CaFe2P4O14 (space group P-1, #2) (300 K) was studied in r2SCAN+U, where its κ_L along a equals 2.7 W m⁻¹ K⁻¹, its b-direction phonon thermal conductivity k_ph equals 2.9 W m⁻¹ K⁻¹ and its κ_L along c equals 2.2 W m⁻¹ K⁻¹. Ba2AlSn3 (space group Cm) was studied in DFT-r2SCAN, where its calculated electronic band gap equals 0.00 eV.